Computed values

Calculations on Ca₂BiSb₂ (Immm) with DFT (r2SCAN) (remark: without LO-TO splitting) yield a highest zone-center phonon frequency of 180 cm-1.

With DFT (PBEsol), we obtain for BaSrPt₂Ge₆ (Amm2) (remark: without LO-TO splitting) a highest zone-center phonon frequency of 239 cm-1.